DFT results

Calculations on ZnAl2GeSe6 (P2, monoclinic) with r²SCAN+rVV10 yield a unit-cell volume of 980.8 Å³ and a number of formula units Z of 4.
Calculations on TaGe (Pnma, orthorhombic) with r2SCAN yield a unit cell volume (Z = 4) of 141.8 Å³.
With PBE, we obtain for La2Al3Ru (R-3m, rhombohedral) a unit-cell volume (hexagonal axes, Z = 3) of 377.5 Å³.
With PET-MAD-S 1.6+D3(BJ) (machine-learned potential), we obtain for Sn2GeSSe5 (Cm, monoclinic) a volume of the unit cell of 441.7 Å³, a number of formula units Z of 2 and a volume per atom of 24.54 Å³.